Q: What does r2SCAN+rVV10 give for C13H11N3OS in P-1, no. 2?
A: The energy above hull is 256 meV/atom, the cohesive energy is 5.07 eV/atom and the density is 1.43 g/cm³.

Task: estimate the r²SCAN result for Pb2CoPuO8 in P2/m, no. 10.
Answer: energy above hull 126 meV/atom, cohesive energy 4.56 eV/atom, density 9.06 g/cm³ and formation energy with spin-orbit coupling -1.518 eV/atom

Task: estimate the r²SCAN result for monoclinic erbium oxide hydroxide (remark: 4f levels left out).
Answer: energy above hull 0.0 meV/atom and density 7.85 g/cm³

Task: estimate the r2SCAN+rVV10 result for Na3EuBr6 in R3, no. 146.
Answer: energy above hull 49 meV/atom, cohesive energy 3.26 eV/atom and density 3.81 g/cm³

Task: estimate the r²SCAN result for LiBaLaTeO6 in F-43m, no. 216.
Answer: energy above hull 23 meV/atom, cohesive energy 5.18 eV/atom, density 6.57 g/cm³ and formation energy with spin-orbit coupling -2.485 eV/atom

Task: estimate the r²SCAN result for Na2Sc2NpS6 in C2/m, no. 12.
Answer: energy above hull 19 meV/atom, cohesive energy 4.90 eV/atom, density 3.71 g/cm³ and formation energy with spin-orbit coupling -1.962 eV/atom

Q: What does r2SCAN+U give for CoHfF6 in R-3m, no. 166?
A: The energy above hull is 19 meV/atom, the density is 4.46 g/cm³ and the formation energy with spin-orbit coupling is -3.423 eV/atom.

Q: What does r2SCAN+rVV10 give for Cs5AuI4 in I4/m, no. 87?
A: The energy above hull is 61 meV/atom, the cohesive energy is 2.80 eV/atom, the density is 4.18 g/cm³ and the formation energy with spin-orbit coupling is -1.422 eV/atom.

Task: estimate the r²SCAN result for La4NiPd in P4/mcc, no. 124.
Answer: energy above hull 79 meV/atom, cohesive energy 4.40 eV/atom and density 7.08 g/cm³

Q: What does r²SCAN give for K2Os3NbO12 in C2, no. 5?
A: The energy above hull is 39 meV/atom, the cohesive energy is 5.34 eV/atom, the density is 5.82 g/cm³ and the formation energy with spin-orbit coupling is -1.650 eV/atom.

Q: What does r2SCAN+rVV10 give for Ca4SbTe2I in I4/mmm?
A: The energy above hull is 14 meV/atom, the cohesive energy is 3.96 eV/atom, the density is 4.24 g/cm³ and the formation energy with spin-orbit coupling is -1.686 eV/atom.

Task: estimate the r²SCAN result for AgBiMo2O8 in I-4m2.
Answer: energy above hull 61 meV/atom, cohesive energy 4.97 eV/atom, density 5.74 g/cm³ and formation energy with spin-orbit coupling -1.655 eV/atom

Task: estimate the r2SCAN+rVV10 result for C38H32O4Si4 in P-1, no. 2.
Answer: energy above hull 150 meV/atom, cohesive energy 5.34 eV/atom and density 1.44 g/cm³

Task: estimate the r2SCAN+rVV10 result for C6H8CuIN2 in P2_1/c, no. 14.
Answer: energy above hull 181 meV/atom, cohesive energy 4.54 eV/atom, density 2.47 g/cm³ and formation energy with spin-orbit coupling -0.083 eV/atom

Task: estimate the r2SCAN+rVV10 result for Rb3Mg2NpSe6 in C2/m, no. 12.
Answer: energy above hull 58 meV/atom, cohesive energy 3.70 eV/atom, density 5.00 g/cm³ and formation energy with spin-orbit coupling -1.439 eV/atom

Q: What does r²SCAN give for RbMgScO3 in Cmcm?
A: The energy above hull is 33 meV/atom, the cohesive energy is 5.42 eV/atom and the density is 3.99 g/cm³.